Computed values

According to MACE-MPA-0 (machine-learned potential), Al9 Nb1 Ta1 W1 (#42) has a volume of the conventional unit cell of 719.9 Å³, a number of atoms in the cell of 48 and a volume per atom of 15.00 Å³.
According to r2SCAN meta-GGA, Pd3Te4 (C2/m) has a volume of the conventional unit cell (14 atoms) of 330.4 Å³.
At the r2SCAN meta-GGA level, Cu2ZnTcO6 (P1) shows a volume of the conventional unit cell (Z = 1) of 105.7 Å³.
According to HSE06 hybrid DFT, D022 VNi3 (I4/mmm) has a volume of the conventional unit cell (Z = 2) of 86.08 Å³.
According to DFT-LDA, ordered Ga0.6In0.4As0.8Sb0.2 (#44) has a volume of the conventional unit cell of 508.7 Å³ and a number of atoms in the cell of 20.
At the r2SCAN meta-GGA level, Pb4 S4 Se1 Sn1 (#166) shows a volume of the conventional unit cell (hexagonal axes) of 803.4 Å³, a number of atoms in the cell of 30 and a volume per atom of 26.78 Å³.
At the BEEF-vdW level, Fe2 O3 (#167) shows a volume of the conventional unit cell (hexagonal axes) of 268.5 Å³ and a number of formula units Z of 6.
According to r²SCAN+rVV10, Ba1 H4 Pt1 (#14) has a volume of the conventional unit cell (Z = 2) of 166.9 Å³ and a volume per atom of 13.91 Å³.
At the PET-OMAD-S (machine-learned potential) level, Mo2 Nb1 Ru1 (#40) shows a volume of the conventional unit cell of 248.3 Å³ and a number of formula units Z of 4.
At the rev-vdW-DF2 level, Ag1 Cl2 (#141) shows a volume of the conventional unit cell of 284.8 Å³, a number of formula units Z of 4 and a volume per atom of 23.73 Å³.
At the r²SCAN+U level, Co1 O8 P2 Pb1 (#12) shows a volume of the conventional unit cell of 294.5 Å³ and a number of formula units Z of 2.
At the r²SCAN+rVV10 level, H3 In1 O3 (#161) shows a volume of the conventional unit cell (hexagonal axes, 42 atoms) of 380.1 Å³.
According to r2SCAN meta-GGA, Ni2 Ta1 (#65) has a volume of the conventional unit cell (Z = 4) of 154.4 Å³.
According to r2SCAN meta-GGA, SrNi5Si3 (Cmcm) has a volume of the conventional unit cell (Z = 4) of 504.7 Å³ and a volume per atom of 14.02 Å³.
At the DFT (PBE) level, SnWO5 (I4mm) shows a volume of the conventional unit cell (14 atoms) of 267.1 Å³ and a volume per atom of 19.08 Å³.
According to DFT (PBEsol), Be3 S1 Te2 (#9) has a volume of the conventional unit cell (Z = 4) of 459.9 Å³.
According to DFT (PBE), ordered Al0.5In1.5GaTe2S2 (#6) has a volume of the conventional unit cell of 389.5 Å³ and a number of atoms in the cell of 14.
At the PBE+U level, CuMnP2O8 (P21/m) shows a volume of the conventional unit cell of 315.8 Å³ and a number of formula units Z of 2.
According to HSE06 hybrid DFT, Ga1 O4 V1 (#63) has a volume of the conventional unit cell (24 atoms) of 276.5 Å³.
According to r²SCAN+U, alphaII-VO(PO4) has a volume of the conventional unit cell of 159.5 Å³ and a number of atoms in the cell of 14.
According to HSE06 hybrid DFT, La6SbPSe4 (C2/m) has a volume of the conventional unit cell (Z = 2) of 698.7 Å³.
At the HSE06 hybrid DFT level, GaAlNP (Pmc21) shows a volume of the conventional unit cell (8 atoms) of 120.7 Å³ and a volume per atom of 15.08 Å³.
According to DFT (PBEsol), Cu1 F6 Mo1 (#148) has a volume of the conventional unit cell (hexagonal axes, Z = 3) of 317.3 Å³.
According to r2SCAN meta-GGA, C1 O1 Ti3 (#15) has a volume of the conventional unit cell of 466.8 Å³ and a number of atoms in the cell of 40.
At the Stillinger-Weber (force field) level, Zn4SSe2Te (Amm2) shows a volume of the conventional unit cell (16 atoms) of 377.5 Å³.
At the r²SCAN+rVV10 level, Cd3 Mg1 Te4 (#215) shows a volume of the conventional unit cell of 274.0 Å³ and a number of formula units Z of 1.
At the DFT (PBEsol) level, C4 Cd3 Mg5 (#215) shows a volume of the conventional unit cell of 170.1 Å³ and a number of formula units Z of 1.
According to HSE06+D3, ScHf(CN2)2N (P-1) has a volume of the conventional unit cell (Z = 6) of 697.7 Å³.
According to DFT-LDA, As2SO (P-1) has a volume of the conventional unit cell (8 atoms) of 143.8 Å³.
At the DFT (PBEsol) level, Co1 Mn1 Ni2 (#12) shows a volume of the conventional unit cell (Z = 2) of 86.12 Å³.
At the DFT (PBEsol) level, Cu2 Rh1 (#227) shows a volume of the conventional unit cell of 290.6 Å³ and a number of formula units Z of 8.
At the DFT (PBEsol) level, LiAl2Se3I (Cm) shows a volume of the conventional unit cell (Z = 2) of 366.8 Å³.